Computed values

BaIn$_{3}$MgRh in Pmma, no. 51 by r2SCAN → unit cell volume (12 atoms) 302.0 Å³, volume per atom 25.17 Å³